DFT results

## melt-quenched amorphous Al<sub>29.7</sub>Hf<sub>6.6</sub>Si<sub>2.7</sub>O<sub>56</sub>N<sub>4.9</sub>
r2SCAN+rVV10 results
remark: a learned potential made the glass
phonon heat capacity C<sub>v</sub>(100 K) in the harmonic approximation: 0.166 J/(g K)
phonon heat capacity C<sub>v</sub>(150 K) in the harmonic approximation: 0.284 J/(g K)
phonon heat capacity C<sub>v</sub>(200 K) in the harmonic approximation: 0.389 J/(g K)
phonon heat capacity C<sub>v</sub>(250 K) in the harmonic approximation: 0.475 J/(g K)
phonon heat capacity C<sub>v</sub>(300 K) in the harmonic approximation: 0.543 J/(g K)
phonon heat capacity C<sub>v</sub>(400 K) in the harmonic approximation: 0.636 J/(g K)

## melt-quenched amorphous Si<sub>16.2</sub>Hf<sub>11.1</sub>Y<sub>7.3</sub>O<sub>65.5</sub>
r2SCAN+rVV10 results
remark: a learned potential made the glass
phonon heat capacity C<sub>v</sub>(500 K) in the harmonic approximation: 0.510 J/(g K)
phonon heat capacity C<sub>v</sub>(600 K) in the harmonic approximation: 0.534 J/(g K)

## melt-quenched amorphous Al<sub>21.2</sub>Zr<sub>6.4</sub>La<sub>6.1</sub>Ti<sub>4.2</sub>O<sub>62.1</sub>
r2SCAN+rVV10 results
remark: a learned potential made the glass
phonon heat capacity C<sub>v</sub>(500 K) in the harmonic approximation: 0.674 J/(g K)
phonon heat capacity C<sub>v</sub>(600 K) in the harmonic approximation: 0.703 J/(g K)

## a-FeTa
r²SCAN results
remark: a learned potential made the glass
phonon heat capacity C<sub>v</sub>(100 K) in the harmonic approximation: 0.138 J/(g K)
phonon heat capacity C<sub>v</sub>(150 K) in the harmonic approximation: 0.171 J/(g K)
phonon heat capacity C<sub>v</sub>(200 K) in the harmonic approximation: 0.186 J/(g K)
phonon heat capacity C<sub>v</sub>(250 K) in the harmonic approximation: 0.194 J/(g K)
phonon heat capacity C<sub>v</sub>(300 K) in the harmonic approximation: 0.199 J/(g K)
phonon heat capacity C<sub>v</sub>(400 K) in the harmonic approximation: 0.204 J/(g K)

## amorphous tungsten-silicon (67 at.% W and 33 at.% Si)
r²SCAN results
remark: a learned potential made the glass
phonon heat capacity C<sub>v</sub>(100 K) in the harmonic approximation: 0.107 J/(g K)
phonon heat capacity C<sub>v</sub>(150 K) in the harmonic approximation: 0.136 J/(g K)
phonon heat capacity C<sub>v</sub>(200 K) in the harmonic approximation: 0.153 J/(g K)
phonon heat capacity C<sub>v</sub>(250 K) in the harmonic approximation: 0.164 J/(g K)
phonon heat capacity C<sub>v</sub>(300 K) in the harmonic approximation: 0.170 J/(g K)
phonon heat capacity C<sub>v</sub>(400 K) in the harmonic approximation: 0.178 J/(g K)

## amorphous Zn50Ga23Sn15W12 oxide
r2SCAN+rVV10 results
remark: a learned potential made the glass
phonon heat capacity C<sub>v</sub>(100 K) in the harmonic approximation: 0.195 J/(g K)
phonon heat capacity C<sub>v</sub>(150 K) in the harmonic approximation: 0.278 J/(g K)
phonon heat capacity C<sub>v</sub>(200 K) in the harmonic approximation: 0.342 J/(g K)
phonon heat capacity C<sub>v</sub>(250 K) in the harmonic approximation: 0.389 J/(g K)
phonon heat capacity C<sub>v</sub>(300 K) in the harmonic approximation: 0.424 J/(g K)
phonon heat capacity C<sub>v</sub>(400 K) in the harmonic approximation: 0.469 J/(g K)

## melt-quenched amorphous nickel-molybdenum-nitrogen (76 at.% Ni, 14 at.% Mo and 10 at.% N)
r²SCAN results
remark: a learned potential made the glass; some cells are partly ordered
phonon heat capacity C<sub>v</sub>(100 K) in the harmonic approximation: 0.222 J/(g K)
phonon heat capacity C<sub>v</sub>(150 K) in the harmonic approximation: 0.297 J/(g K)
phonon heat capacity C<sub>v</sub>(200 K) in the harmonic approximation: 0.337 J/(g K)
phonon heat capacity C<sub>v</sub>(250 K) in the harmonic approximation: 0.361 J/(g K)
phonon heat capacity C<sub>v</sub>(300 K) in the harmonic approximation: 0.376 J/(g K)
phonon heat capacity C<sub>v</sub>(400 K) in the harmonic approximation: 0.394 J/(g K)

## melt-quenched amorphous germanium-arsenic-selenium-sulfur (15 at.% Ge, 11 at.% As, 55 at.% Se and 19 at.% S)
r2SCAN+rVV10 results
remark: a learned potential made the glass
phonon heat capacity C<sub>v</sub>(100 K) in the harmonic approximation: 0.233 J/(g K)
phonon heat capacity C<sub>v</sub>(150 K) in the harmonic approximation: 0.284 J/(g K)
phonon heat capacity C<sub>v</sub>(200 K) in the harmonic approximation: 0.312 J/(g K)
phonon heat capacity C<sub>v</sub>(250 K) in the harmonic approximation: 0.328 J/(g K)
phonon heat capacity C<sub>v</sub>(300 K) in the harmonic approximation: 0.338 J/(g K)
phonon heat capacity C<sub>v</sub>(400 K) in the harmonic approximation: 0.348 J/(g K)

## amorphous Al75Mg25 oxynitride with 10% N
r2SCAN+rVV10 results
remark: a learned potential made the glass
phonon heat capacity C<sub>v</sub>(100 K) in the harmonic approximation: 0.236 J/(g K)
phonon heat capacity C<sub>v</sub>(150 K) in the harmonic approximation: 0.417 J/(g K)
phonon heat capacity C<sub>v</sub>(200 K) in the harmonic approximation: 0.576 J/(g K)
phonon heat capacity C<sub>v</sub>(250 K) in the harmonic approximation: 0.706 J/(g K)
phonon heat capacity C<sub>v</sub>(300 K) in the harmonic approximation: 0.808 J/(g K)
phonon heat capacity C<sub>v</sub>(400 K) in the harmonic approximation: 0.947 J/(g K)

## amorphous nickel-tungsten-iridium-boron (50 at.% Ni, 24 at.% W, 14 at.% Ir and 12 at.% B)
r²SCAN results
remark: a learned potential made the glass
phonon heat capacity C<sub>v</sub>(500 K) in the harmonic approximation: 0.235 J/(g K)
phonon heat capacity C<sub>v</sub>(600 K) in the harmonic approximation: 0.238 J/(g K)

## amorphous Si88H12 at 2.258 g/cm³
r2SCAN+rVV10 results
remark: a learned potential made the glass
phonon heat capacity C<sub>v</sub>(500 K) in the harmonic approximation: 0.880 J/(g K)
phonon heat capacity C<sub>v</sub>(600 K) in the harmonic approximation: 0.908 J/(g K)

## melt-quenched amorphous germanium-tellurium-sulfur (33 at.% Ge, 49 at.% Te and 18 at.% S)
r2SCAN+rVV10 results
remark: a learned potential made the glass
phonon heat capacity C<sub>v</sub>(500 K) in the harmonic approximation: 0.265 J/(g K)
phonon heat capacity C<sub>v</sub>(600 K) in the harmonic approximation: 0.267 J/(g K)